Simulation summary

Compound  Space group  Case  Theory  Remark  Result
CuCoGaF6  P-31c  -  r2SCAN+U  -  distance to the next valence band of its spin 0.00 eV
KNa2ScI6  R3  -  r2SCAN+rVV10  -  energy above hull 40 meV/atom; cohesive energy 3.07 eV/atom; density 3.83 g/cm³; formation energy with spin-orbit coupling -1.446 eV/atom
PtP2O6F2  P-3, #147  -  r2SCAN+rVV10 shifted to the HSE06 gap  -  onset of direct absorption at 1 per μm 4.47 eV; calculated onset above band gap 0.05 eV; onset of direct absorption at 10 per μm 4.60 eV; direct absorption at 589 nm 0.00 per μm; efficiency of an ideal solar cell 0.5 μm thick by direct absorption 0.0 %
CdNpVO6  C2/c  -  DFT (r2SCAN)  -  electron density of states mass 1.7 m_e; effective density of conduction states at 300 K 5.8e+19 per cm³; distance to the next conduction band of its spin 0.03 eV; hole density of states mass 25 m_e; effective density of valence states at 300 K 3.1e+21 per cm³; distance to the next valence band of its spin 0.00 eV
MgBaTe2  Pnma, #62  V(Ba) defect  r2SCAN+rVV10 with HSE06 band edges  further charges may be stable  zero phonon line (electron capture at charge -1) 1.23 eV
Y11Lu5O24  P1, #1  -  DFT (r2SCAN)  signs depend on the cell's orientation  piezoelectric stress coefficient (e11) -0.07 C/m²; piezoelectric stress coefficient (e12) -0.02 C/m²; piezoelectric stress coefficient (e13) -0.01 C/m²; piezoelectric stress coefficient (e14) 0.01 C/m²; piezoelectric stress coefficient (e15) 0.00 C/m²; piezoelectric stress coefficient (e16) 0.00 C/m²
Pd2Ni2Zr2HfAs4  Pm, #6  -  DFT (r2SCAN)  metallic, and in good metals electrons carry most of the heat  bulk over shear modulus 2.23; longitudinal sound speed 5.04 km/s; transverse sound speed 2.67 km/s; mean sound speed 2.98 km/s; Debye temperature 345 K; minimum lattice thermal conductivity 0.87 W/(m K)
PdSiS3  C2/m, #12  T/K = 600  r2SCAN+rVV10  -  median speed (heat carriers along the best direction) 3.1 km/s; median lifetime (heat carriers along the best direction) 7.7 ps
AlGa2Ir3  P4/mmm, #123  -  DFT (PBEsol)  -  volume 13.6 Å³/atom
Ba2ZrSnO6  Fm-3m  -  DFT (r2SCAN)  -  rms displacement along one axis at 0 K (Ba) 0.036 Å; rms displacement along one axis at 0 K (Zr) 0.031 Å; rms displacement along one axis at 0 K (Sn) 0.028 Å; rms displacement along one axis at 0 K (O) 0.060 Å
epsilon-VO(PO4)  Cc  -  DFT (r2SCAN)  -  spontaneous polarisation 66.2 μC/cm²; switching barrier upper bound 73.3 meV/atom; polar well depth upper bound 73.3 meV/atom; ideal switching field upper bound 27.7 MV/cm; non-polar reference's energy above the crystal 73.3 meV/atom
Ti2VMo2  I4/mmm  -  DFT (r2SCAN)  the magnetic order is undecided  largest atomic moment 0.44 μB; magnetisation 0.00 T; size of the spin polarisation at Fermi level 0.00 %; lead of parallel spins over the best other order -1 meV per magnetic atom
KOsBr6  R-3m  189Os Mössbauer spectrum  r2SCAN+rVV10  -  isomer shift against a source of ¹⁸⁹Ir (Os) 0.34 mm/s
hexagonal Ni3N  -  uniaxially strained by +0.5% along [1-100]  PET-OMat-S (machine-learned potential)  -  volume 9.9 Å³/atom
PdPt2Bi4  C2/m  -  r2SCAN+rVV10  -  field gradient Vzz (Pd) -6.28 ×10²¹ V/m²; field gradient's asymmetry (Pd) 0.16; quadrupole coupling size (Pd) 100 MHz; highest NQR line (Pd) 29.9 MHz
Sr7Hf(BO3)6  R-3  -  DFT (r2SCAN)  -  mean on site force constant (Sr) 112 N/m; mean on site force constant (Hf) 427 N/m; mean on site force constant (B) 620 N/m; mean on site force constant (O) 302 N/m
Ti2Gd2O7  C2/m, #12  -  r2SCAN and HSE06  -  highest polar longitudinal frequency 933 cm-1
CdLi2Cl4  Fd-3m, #227  (310) surface plane  r2SCAN+rVV10  -  surface semilocal ionisation energy 7.88 eV; surface semilocal electron affinity 3.60 eV
RuMoGe  F-43m, #216  (110) surface plane  r2SCAN+rVV10  -  surface energy 2.72 J/m2
4H-SiC  -  (C(i) + B(C)) complex  DFT (r2SCAN)  B_C–C_i(+3) has rearranged away from the named sites; B_C–C_i(+2) has rearranged away from the named sites  transition level above valence band (+3/+2) 0.52 eV
GaAuS2  Ibam, #72  -  r2SCAN+rVV10  -  net moment 0.00 μB/atom
Zn2HgTe3  Cc, #9  (010) surface plane  the study of adsorption in HSE06+D4 (starting from r2SCAN+rVV10's structures)  -  adsorption energy of O by HSE06+D4 1.98 eV; adsorption energy of S by HSE06+D4 0.45 eV; adsorption energy of O less that of S by HSE06+D4 1.528 eV
Cu20Tb3Sb11  F-43m, #216  -  DFT (r2SCAN)  -  density 8.57 g/cm³; energy above competing phases 63 meV/atom; states at Fermi level 0.36 per eV per atom
monoclinic Ga2O3  -  (N(O) + In(Ga)) complex  DFT (r2SCAN)  -  binding energy (positive if they attract) (In_Ga(0) + N_O(+1) → In_Ga–N_O(+1)) -0.11 eV; binding energy (positive if they attract) (In_Ga(0) + N_O(0) → In_Ga–N_O(0)) -0.13 eV; binding energy (positive if they attract) (In_Ga(0) + N_O(-1) → In_Ga–N_O(-1)) -0.05 eV
CuIn5Se4S4  P-42m  holes  HSE06 + spin-orbit coupling  -  Seebeck coefficient at 300 K (doping 1e+18 per cm³) 644 μV/K; Seebeck coefficient at 300 K (doping 1e+19 per cm³) 448 μV/K; Seebeck coefficient at 300 K (doping 1e+20 per cm³) 264 μV/K; Seebeck coefficient at 300 K (doping 1e+21 per cm³) 122 μV/K
AgZnFeF6  P-31c  -  r2SCAN+U  -  mean Bader charge (Ag) 0.85 e; mean Bader charge (Zn) 1.52 e; mean Bader charge (Fe) 2.12 e; mean Bader charge (F) -0.75 e
pyrochlore Ru2Er2O7  -  -  hybrid DFT (HSE06)  4f levels left out  calculated band gap 1.56 eV
C54 TiGe2  -  +0.5% biaxial strain parallel to (001)  DFT-LDA  without LO-TO splitting  top optical phonon 322 cm-1
VMoAl  Cmcm  -  DFT (r2SCAN)  -  permittivity at 633 nm (ε1) 3.2; permittivity at 633 nm (ε2) 26
Ir2Rh4Sc2C  I4/mmm, #139  -  DFT (r2SCAN)  -  interband ε2 (3 eV) 18; interband ε2 (5 eV) 9.6
Au10BaSb  Pmmm, #47  Sb-121 Mossbauer data  DFT (r2SCAN)  -  isomer shift against InSb (Sb) -4.84 mm/s; quadrupole coupling (Sb) 6.74 mm/s; field gradient Vzz (Sb) -15.4 ×10²¹ V/m²; field gradient's asymmetry (Sb) 0.37
Pd3Mn  P6_3/mmc, #194  -  DFT (r2SCAN)  -  energy of formation -0.34 eV/atom